Within DFT (r2SCAN), PtTi<sub>9</sub>O<sub>20</sub> (space group I-4) is found to have a net magnetic moment of 0.00 μB per formula unit.
Within DFT (r2SCAN), VMoC<sub>2</sub> (space group P6<sub>3</sub>/mmc) is found to have a magnetic moment of 1.01 μB/formula unit.
NdTeCl (space group P4/nmm) was studied in TM (remark: other calculations of this phase find no net moment), where its magnetic moment equals 3.01 μB/formula unit.
Sc<sub>2</sub>NiSi<sub>2</sub> (space group C2/m) was studied in DFT-PBE, where its net magnetic moment equals 0.41 μB/formula unit.